First-principles data

Tl3Tm2BiTe6 (thallium thulium bismuth telluride) in C2/m, no. 12 | r2SCAN+rVV10 shifted to the HSE06 gap | refractive index at long wavelengths: 3.43 | electronic permittivity: 11.8 | refractive index at 589 nm: 4.56 | birefringence at long wavelengths: 0.098 | birefringence at 589 nm: 0.509 | onset of direct absorption at 1 per μm: 1.67 eV
La2MgZrO6 (lanthanum magnesium zirconium oxide) in R-3, no. 148 | r2SCAN shifted to the HSE06 gap | refractive index at long wavelengths: 2.03 | electronic permittivity: 4.12 | refractive index at 589 nm: 2.07 | birefringence at long wavelengths: 0.083 | birefringence at 589 nm: 0.087 | Abbe number: 41